First-principles data

r²SCAN predicts that monoclinic Rb3GdBr6 [C2] has a unit cell volume of 918.2 Å³ and a number of formula units Z of 2.
SevenNet-l3i5 (machine-learned potential) predicts that rhombohedral Li2NbSbO6 [R3] has a unit cell volume (hexagonal axes) of 353.0 Å³ and a number of atoms in the cell of 30.
r²SCAN gives tetragonal ScRh2In [P4/mmm] a cell volume of 65.20 Å³, a number of atoms in the cell of 4 and a volume per atom of 16.30 Å³.
GGA-PBEsol gives monoclinic Cr2Ag2SbS6 [C2/m] a conventional cell volume (22 atoms) of 481.7 Å³ and a volume per atom of 21.90 Å³.
r²SCAN predicts that NaLi3Be4Sb4 [I4mm] has a unit cell volume (24 atoms) of 458.1 Å³.
SevenNet-l3i5 (machine-learned potential) gives hexagonal TiSiC2 [P63mc] a cell volume V (Z = 2) of 95.09 Å³ and a volume per atom of 11.89 Å³.
HSE gives SrCaSe2 [I41/amd] a unit cell volume of 457.1 Å³ and a number of formula units Z of 4.
r2SCAN+rVV10 gives triclinic Hg7O6Cl2 [P-1] a volume of the unit cell (15 atoms) of 276.0 Å³.